Calculated properties

compound & space group & functional & hull distance [meV/atom] & atomisation energy per atom [eV/atom] & ρ [g/cc] & formation energy with SOC [eV/atom] \\
\hline
KRbTeO$_{4}$ & #40 & r2SCAN & 29 & 3.68 & 3.59 & -1.501 \\